DFT results

LaYS2F2 in P4mm | r2SCAN with spin–orbit coupling | undoped Seebeck coefficient with scattering by density of states (900 K): -972 μV/K
Nb3S5 in P1 | HSE06 with spin–orbit coupling | undoped Seebeck coefficient with scattering by density of states (300 K): 31 μV/K | undoped Seebeck coefficient with scattering by density of states (600 K): 47 μV/K | undoped Seebeck coefficient with scattering by density of states (900 K): 58 μV/K
Sr2Zn2O2TeSe in P3m1 | r2SCAN with spin–orbit coupling | undoped Seebeck coefficient with scattering by density of states (600 K): -710 μV/K | undoped Seebeck coefficient with scattering by density of states (900 K): -476 μV/K
WCoB in Pnma | r2SCAN with spin–orbit coupling (remark: The undoped crystal's own electrons and holes change the coefficient by 10 μV/K or more up to 10²¹ per cm³ at 300 K, up to 10²¹ at 600 K and up to 10²¹ at 900 K, and the second set's often at heavier doping and lower temperature too. Those values, of which some even have their sign reversed, hang on the overlap, and on giving electrons and holes the same relaxation time. r2SCAN can close a real gap. HSE06 gives these bands no gap) | undoped Seebeck coefficient with scattering by density of states (300 K): -2 μV/K | undoped Seebeck coefficient with scattering by density of states (600 K): -8 μV/K | undoped Seebeck coefficient with scattering by density of states (900 K): -11 μV/K
Sc3SnB in Pm-3m | r2SCAN with spin–orbit coupling (remark: The undoped crystal's own electrons and holes change the coefficient by 10 μV/K or more up to 10²¹ per cm³ at 300 K, up to 10²¹ at 600 K and up to 10²¹ at 900 K, and the second set's often at heavier doping and lower temperature too. Those values hang on the overlap, and on giving electrons and holes the same relaxation time. r2SCAN can close a real gap. HSE06 gives these bands no gap) | undoped Seebeck coefficient with scattering by density of states (300 K): 26 μV/K | undoped Seebeck coefficient with scattering by density of states (600 K): 18 μV/K | undoped Seebeck coefficient with scattering by density of states (900 K): 18 μV/K
chalcopyrite ZnGeAs2 | HSE06 with spin–orbit coupling | undoped Seebeck coefficient with scattering by density of states (600 K): -804 μV/K | undoped Seebeck coefficient with scattering by density of states (900 K): -535 μV/K
AgHg2AlSe4 in I-42m | r2SCAN with spin–orbit coupling (remark: The undoped crystal's own electrons and holes change the coefficient by 10 μV/K or more up to 10¹⁹ per cm³ at 600 K and up to 10²⁰ at 900 K, and the second set's often at heavier doping and lower temperature too. Those values, of which some even have their sign reversed, hang on the gap, and on giving electrons and holes the same relaxation time. r2SCAN usually makes a gap too narrow. HSE06 gives these bands a gap of 0.93 eV) | undoped Seebeck coefficient with scattering by density of states (300 K): -612 μV/K | undoped Seebeck coefficient with scattering by density of states (600 K): -260 μV/K | undoped Seebeck coefficient with scattering by density of states (900 K): -155 μV/K
MgPd2PtO6 in Cmmm | r2SCAN with spin–orbit coupling (remark: The undoped crystal's own electrons and holes change the coefficient by 10 μV/K or more up to 10²⁰ per cm³ at 300 K, up to 10²⁰ at 600 K and up to 10²¹ at 900 K, and the second set's often at heavier doping and lower temperature too. Those values hang on the gap, and on giving electrons and holes the same relaxation time. r2SCAN usually makes a gap too narrow. HSE06 gives these bands a gap of 0.32 eV) | undoped Seebeck coefficient with scattering by density of states (300 K): 67 μV/K | undoped Seebeck coefficient with scattering by density of states (600 K): 145 μV/K | undoped Seebeck coefficient with scattering by density of states (900 K): 175 μV/K
Sr2SnTe2S2 in P2_1/m | r2SCAN with spin–orbit coupling (remark: The undoped crystal's own electrons and holes change the coefficient by 10 μV/K or more up to 10¹⁸ per cm³ at 600 K and up to 10¹⁹ at 900 K, and the second set's often at heavier doping and lower temperature too. Those values, of which some even have their sign reversed, hang on the gap, and on giving electrons and holes the same relaxation time. r2SCAN usually makes a gap too narrow. HSE06 gives these bands a gap of 0.87 eV) | undoped Seebeck coefficient with scattering by density of states (300 K): -196 μV/K | undoped Seebeck coefficient with scattering by density of states (600 K): -186 μV/K | undoped Seebeck coefficient with scattering by density of states (900 K): -176 μV/K
CdGa4As4Se in R3m | HSE06 with spin–orbit coupling | undoped Seebeck coefficient with scattering by density of states (600 K): -872 μV/K | undoped Seebeck coefficient with scattering by density of states (900 K): -576 μV/K
SrRh2Ga2 in Fddd | HSE06 with spin–orbit coupling | undoped Seebeck coefficient with scattering by density of states (300 K): 101 μV/K | undoped Seebeck coefficient with scattering by density of states (600 K): 73 μV/K | undoped Seebeck coefficient with scattering by density of states (900 K): 41 μV/K
Be2Si2As3P in C2 | HSE06 with spin–orbit coupling | undoped Seebeck coefficient with scattering by density of states (900 K): -132 μV/K
Ag3Bi3SnSe8 in R-3m | r2SCAN with spin–orbit coupling (remark: The undoped crystal's own electrons and holes change the coefficient by 10 μV/K or more up to 10¹⁹ per cm³ at 300 K, up to 10²⁰ at 600 K and up to 10²⁰ at 900 K, and the second set's often at heavier doping and lower temperature too. Those values hang on the gap, and on giving electrons and holes the same relaxation time. r2SCAN usually makes a gap too narrow. HSE06 gives these bands a gap of 0.45 eV) | undoped Seebeck coefficient with scattering by density of states (300 K): -49 μV/K | undoped Seebeck coefficient with scattering by density of states (600 K): -53 μV/K | undoped Seebeck coefficient with scattering by density of states (900 K): -29 μV/K
AgF in P6_3/mmc | r2SCAN with spin–orbit coupling (remark: The undoped crystal's own electrons and holes change the coefficient by 10 μV/K or more up to 10¹⁹ per cm³ at 300 K, up to 10²⁰ at 600 K and up to 10²¹ at 900 K, and the second set's often at heavier doping and lower temperature too. Those values, of which some even have their sign reversed, hang on the gap, and on giving electrons and holes the same relaxation time. r2SCAN usually makes a gap too narrow. HSE06 gives these bands a gap of 1.43 eV) | undoped Seebeck coefficient with scattering by density of states (300 K): -243 μV/K | undoped Seebeck coefficient with scattering by density of states (600 K): -142 μV/K | undoped Seebeck coefficient with scattering by density of states (900 K): -114 μV/K
Rb3OBr in Pm-3m | HSE06 with spin–orbit coupling | undoped Seebeck coefficient with scattering by density of states (900 K): -872 μV/K
BaMg2P2 in P-3m1 | HSE06 with spin–orbit coupling | undoped Seebeck coefficient with scattering by density of states (900 K): -535 μV/K
anti-Ruddlesden-Popper Ca4Sb2O in I4/mmm | r2SCAN with spin–orbit coupling | undoped Seebeck coefficient with scattering by density of states (600 K): -589 μV/K | undoped Seebeck coefficient with scattering by density of states (900 K): -407 μV/K
GeSbS in Pnna | r2SCAN with spin–orbit coupling | undoped Seebeck coefficient with scattering by density of states (900 K): -822 μV/K
Sr8Cu3In4N5 in Immm | r2SCAN with spin–orbit coupling (remark: The undoped crystal's own electrons and holes change the coefficient by 10 μV/K or more up to 10²⁰ per cm³ at 300 K, up to 10²⁰ at 600 K and up to 10²¹ at 900 K, and the second set's often at heavier doping and lower temperature too. Those values, of which some even have their sign reversed, hang on the overlap, and on giving electrons and holes the same relaxation time. r2SCAN can close a real gap) | undoped Seebeck coefficient with scattering by density of states (300 K): -64 μV/K | undoped Seebeck coefficient with scattering by density of states (600 K): -48 μV/K | undoped Seebeck coefficient with scattering by density of states (900 K): -24 μV/K
Cd4SeS3 in Pmn2_1 | r2SCAN with spin–orbit coupling | undoped Seebeck coefficient with scattering by density of states (900 K): -817 μV/K
delafossite AgRhO2 in R-3m | r2SCAN with spin–orbit coupling (remark: The undoped crystal's own electrons and holes change the coefficient by 10 μV/K or more up to 10¹⁸ per cm³ at 600 K and up to 10¹⁹ at 900 K, and the second set's often at heavier doping and lower temperature too. Those values, of which some even have their sign reversed, hang on the gap, and on giving electrons and holes the same relaxation time. r2SCAN usually makes a gap too narrow. HSE06 gives these bands a gap of 2.12 eV) | undoped Seebeck coefficient with scattering by density of states (600 K): -735 μV/K | undoped Seebeck coefficient with scattering by density of states (900 K): -506 μV/K
ThGeTe in I4/mmm | HSE06 with spin–orbit coupling | undoped Seebeck coefficient with scattering by density of states (600 K): 11 μV/K
TmBi2O4Cl in P4/mmm | r2SCAN with spin–orbit coupling | undoped Seebeck coefficient with scattering by density of states (900 K): -979 μV/K
Ge3Te2Se in Pmmn | r2SCAN with spin–orbit coupling (remark: The undoped crystal's own electrons and holes change the coefficient by 10 μV/K or more up to 10¹⁹ per cm³ at 600 K and up to 10²⁰ at 900 K, and the second set's often at heavier doping and lower temperature too. Those values hang on the gap, and on giving electrons and holes the same relaxation time. r2SCAN usually makes a gap too narrow. HSE06 gives these bands a gap of 0.44 eV) | undoped Seebeck coefficient with scattering by density of states (900 K): 155 μV/K
LiSbS2 in C2/c | r2SCAN with spin–orbit coupling (remark: The undoped crystal's own electrons and holes change the coefficient by 10 μV/K or more up to 10¹⁸ per cm³ at 600 K and up to 10¹⁹ at 900 K, and the second set's often at heavier doping and lower temperature too. Those values hang on the gap, and on giving electrons and holes the same relaxation time. r2SCAN usually makes a gap too narrow. HSE06 gives these bands a gap of 0.92 eV) | undoped Seebeck coefficient with scattering by density of states (300 K): 822 μV/K | undoped Seebeck coefficient with scattering by density of states (600 K): 422 μV/K | undoped Seebeck coefficient with scattering by density of states (900 K): 273 μV/K
Ge | HSE06 with spin–orbit coupling | undoped Seebeck coefficient with scattering by density of states (600 K): -217 μV/K | undoped Seebeck coefficient with scattering by density of states (900 K): -159 μV/K
FeZrTe in F-43m | HSE06 with spin–orbit coupling | undoped Seebeck coefficient with scattering by density of states (900 K): 213 μV/K
AgPdAuF6 in P4_2nm | r2SCAN with spin–orbit coupling (remark: The undoped crystal's own electrons and holes change the coefficient by 10 μV/K or more up to 10¹⁸ per cm³ at 300 K, up to 10²⁰ at 600 K and up to 10²¹ at 900 K, and the second set's often at heavier doping and lower temperature too. Those values, of which some even have their sign reversed, hang on the gap, and on giving electrons and holes the same relaxation time. r2SCAN usually makes a gap too narrow. HSE06 gives these bands a gap of 1.04 eV; The holes are so heavy that they may hop rather than move in bands, which the calculation assumes) | undoped Seebeck coefficient with scattering by density of states (300 K): -768 μV/K | undoped Seebeck coefficient with scattering by density of states (600 K): -426 μV/K | undoped Seebeck coefficient with scattering by density of states (900 K): -302 μV/K
Ag2HgSiSe2S2 in Fmm2 | r2SCAN with spin–orbit coupling (remark: The undoped crystal's own electrons and holes change the coefficient by 10 μV/K or more up to 10¹⁸ per cm³ at 600 K and up to 10¹⁹ at 900 K, and the second set's often at heavier doping and lower temperature too. Those values, of which some even have their sign reversed, hang on the gap, and on giving electrons and holes the same relaxation time. r2SCAN usually makes a gap too narrow. HSE06 gives these bands a gap of 1.08 eV) | undoped Seebeck coefficient with scattering by density of states (300 K): -746 μV/K | undoped Seebeck coefficient with scattering by density of states (600 K): -370 μV/K | undoped Seebeck coefficient with scattering by density of states (900 K): -245 μV/K
Cd4BeSe5 in I-4 | r2SCAN with spin–orbit coupling | undoped Seebeck coefficient with scattering by density of states (900 K): -779 μV/K
Ta3Ga2 in P4/mbm | HSE06 with spin–orbit coupling | undoped Seebeck coefficient with scattering by density of states (300 K): 7 μV/K | undoped Seebeck coefficient with scattering by density of states (600 K): 10 μV/K | undoped Seebeck coefficient with scattering by density of states (900 K): 10 μV/K